Computed values

According to DFT-r2SCAN, the Mg–Y complex (MgZr–YZr) in baddeleyite (ZrO2) has a binding energy (positive if they attract) (Mg_Zr(0) + Y_Zr(-1) → Mg_Zr–Y_Zr(-1)) of 0.22 eV and a binding energy (positive if they attract) (Mg_Zr(-2) + Y_Zr(-1) → Mg_Zr–Y_Zr(-3)) of -0.25 eV.
At the DFT-HSE06 level, NaAg2CrBr6 (space group R3) shows a calculated band gap of 2.3 eV.
At the DFT-r2SCAN level, Sr3OsO6 (space group P-1) shows a nearest neighbours (Os–O) of 1.91 Å and a nearest neighbours (Sr–O) of 2.38 Å.
At the DFT-r2SCAN level, ZrNiGe (space group P2_1/m) shows a formation energy of -0.8 eV per atom.
According to rVV10, TiPtSSe3 (space group Pm) (+1.5% biaxial strain in the (100) plane, other dimensions held) (remark: without LO-TO splitting) has a highest zone-center phonon of 387 cm⁻¹.
At the r2SCAN with HSE06 band edges level, Sb on Si's site in NaSi (space group C2/c) (site 8f at 0.06 0.2 0.69, in the growth that favours it most) shows a formation energy with Fermi level in mid gap of 1.67 eV.
At the DFT-HSE06 level, F on O's site in amorphous TeO2 (mean over sites) (remark: this method failed its lab check; a learned potential made the glass; the carrier often lies away from the defect) shows a transition level above valence band (0/-1) of 1.88 eV, a transition level below conduction band (0/-1) of 2.04 eV, a transition level above valence band (+1/-1) of 2.42 eV and a transition level below conduction band (+1/-1) of 1.50 eV.
At the DFT-HSE06 level, a thin film exposing the (010) face of VRh5 (thickness ≈ 11 Å, Ru substituted for the outermost Rh) shows a density of states within about 0.2 eV of the Fermi level of 0.776 states/eV per atom.